| crystal | space group | theory | CIELAB lightness | a* | color parameter b* | chroma in the CIE L*a*b* colour space |
|---|---|---|---|---|---|---|
| YAg4Au | #216 | r²SCAN | 80 | -3 | 5 | 6 |
| Mg4In2Ga3 | C2/m | r²SCAN | 93 | 0.00 | 0.00 | 0.00 |
| Ag5BiS6 | C2/m | r²SCAN | 69 | 11 | 15 | 19 |
| HfPdZn11 | #12 | r²SCAN | 80 | 2 | 3 | 3 |
| lead palladium oxide | #74 | r²SCAN | 65 | -1 | -2 | 2 |
| niobium digermanide | #70 | r²SCAN | 79 | 0.00 | 4 | 4 |
| CaYZn2 | #225 | r²SCAN | 74 | 0.00 | -5 | 5 |
| CrMnRhZn | F-43m | r²SCAN | 76 | 1 | 8 | 8 |
| In2Ga2Ge | #127 | r²SCAN | 93 | 0.00 | 0.00 | 1 |
| Y2Fe3Al | #194 | r²SCAN | 78 | 0.00 | 1 | 1 |
| Sr2Pd4GaGe3 | #115 | r²SCAN | 86 | -3 | 15 | 16 |
| YPd2ZnGa2 | P-3m1 | r²SCAN | 84 | -2 | 19 | 20 |
| Y3BiSe2 | #164 | r2SCAN+rVV10 | 61 | 6 | 5 | 8 |
| Sc3Ni7B2 | #166 | r²SCAN | 81 | 0.00 | 8 | 8 |
| Sc2Ag | #139 | r²SCAN | 78 | -7 | 8 | 10 |
| Ca2Pt2Zn3 | #12 | r²SCAN | 82 | 1 | 15 | 15 |
| Zr6ZnBi | Pm-3 | r²SCAN | 82 | -1 | 6 | 6 |
| CaLaPd2P2 | P63/mmc | r²SCAN | 66 | 4 | -4 | 5 |
| Mg7Ag | #225 | r²SCAN | 95 | 0.00 | -1 | 1 |
| Ti2Mo2C3 | #12 | r²SCAN | 78 | 0.00 | 7 | 7 |
| NbNi2Rh | #59 | r²SCAN | 82 | 0.00 | -2 | 2 |
| Ta3MoZn8 | P3m1 | r²SCAN | 78 | 2 | 3 | 3 |
| YMgRu | #189 | r²SCAN | 83 | 1 | 0.00 | 1 |
| ScRh4CuIn2 | #123 | r²SCAN | 79 | -1 | 5 | 5 |
| Rb2RhCl6 | #225 | r2SCAN+rVV10 | 43 | -2 | -9 | 9 |
| Mn2AsO6 | #136 | r2SCAN+U | 49 | -11 | 3 | 11 |
| Sc5IrCu4 | #123 | r²SCAN | 69 | 5 | 11 | 13 |
| NiPt2Zn3 | #123 | r²SCAN | 80 | 1 | 7 | 7 |
| Y6RhP2S3 | #12 | r²SCAN | 62 | -3 | 1 | 3 |
| SrMgPdSi2 | I-4m2 | r²SCAN | 70 | -1 | -3 | 3 |
| YRuRh2B | #123 | r²SCAN | 76 | -1 | -7 | 7 |
| TiPd14Cu | #123 | r²SCAN | 86 | 0.00 | 4 | 4 |